First-principles data

Calculations on RhTeBr [F$\bar{4}$3m] with DFT-PBE yield a cell volume V of 1356 Å³ and a number of atoms in the cell of 48. With DFT-r2SCAN, we obtain for K$_2$SiAsP [Ima2] a cell volume V of 568.3 Å³ and a number of formula units Z of 4. With DFT-r2SCAN, we obtain for Ta$_2$Ru$_2$IrCo$_3$ [C2/m] a cell volume V of 213.3 Å³, a number of atoms in the cell of 16 and a volume per atom of 13.33 Å³. With DFT-PBEsol, we obtain for A15 Mo$_3$Sn a cell volume V (Z = 2) of 129.9 Å³ and a volume per atom of 16.24 Å³. With HISS, we obtain for YGa3 [I4/mmm] a cell volume V (Z = 8) of 624.7 Å³ and a volume per atom of 19.52 Å³. Calculations on Th$_2$Si(P$_2$O$_7$)$_3$ [P2$_1$] with DFT-r2SCAN yield a cell volume V of 825.0 Å³ and a number of atoms in the cell of 60. With DFT-r2SCAN, we obtain for Ba$_2$AlGe$_2$ [C2/m] a cell volume V of 621.4 Å³, a number of atoms in the cell of 20 and a volume per atom of 31.07 Å³. Calculations on SnGeSc4Te8 [C222, orthorhombic] with optB88-vdW yield a cell volume V of 861.1 Å³, a number of atoms in the cell of 28 and a volume per atom of 30.75 Å³. With DFT-r2SCAN, we obtain for Li$_6$Mg$_3$Zn [P2$_1$/m] a cell volume V of 376.0 Å³ and a number of formula units Z of 2. Calculations on LuNbO$_4$ [I4$_1$/amd] with DFT-PBEsol yield a cell volume V of 334.0 Å³ and a number of atoms in the cell of 24. With vdW-DF2, we obtain for Mg$_4$Se$_3$O [Pm$\bar{3}$m] a cell volume V (8 atoms) of 154.8 Å³. With DFT-r2SCAN, we obtain for BaSrAg$_3$ [Cmcm] a cell volume V of 612.4 Å³ and a number of atoms in the cell of 20. With DFT-PBEsol, we obtain for Ti$_2$CoNi$_3$Si$_6$ [Amm2] a cell volume V (24 atoms) of 326.0 Å³ and a volume per atom of 13.58 Å³. With DFT-PBE, we obtain for In$_3$AuSn [Cm] a cell volume V (Z = 2) of 263.9 Å³. With DFT-PBEsol, we obtain for BaRuPF [P4/nmm] a cell volume V of 151.7 Å³ and a number of atoms in the cell of 8. With DFT-PBEsol, we obtain for HfPdNiAl [P6$_3$mc] a cell volume V (8 atoms) of 122.7 Å³. Calculations on InGaAl2P3As [Pmm2, No. 25] with DFT-PBE yield a cell volume V (8 atoms) of 182.4 Å³. With DFT-r2SCAN, we obtain for PbSe2 [P42/mnm] a cell volume V of 186.1 Å³ and a number of atoms in the cell of 6. Calculations on Mn$_6$MoO$_{12}$ [R$\bar{3}$] with DFT-r2SCAN yield a cell volume V (hexagonal axes) of 583.1 Å³ and a number of formula units Z of 3. With PBE+D3(BJ), we obtain for Sn$_3$TeSe$_5$ [P3m1] a cell volume V of 236.7 Å³, a number of atoms in the cell of 9 and a volume per atom of 26.30 Å³. Calculations on Hg7Sb2 [R-3m] with r2SCAN+rVV10 yield a cell volume V (hexagonal axes, Z = 3) of 696.9 Å³. Calculations on Si$_3$N$_4$ [P2/m] with DFT-r2SCAN yield a cell volume V (14 atoms) of 156.5 Å³. Calculations on IrC [P6$_3$/mmc] with rSCAN yield a cell volume V (Z = 2) of 40.73 Å³. With SOGGA, we obtain for Ba$_2$STe [R$\bar{3}$m] a cell volume V (hexagonal axes) of 432.2 Å³, a number of atoms in the cell of 12 and a volume per atom of 36.02 Å³.